Computed values

formula; symmetry; theory; cell volume V (Z = 2) [Å³]
Na3Li2VO4; Pmn21; PBE+U; 249.0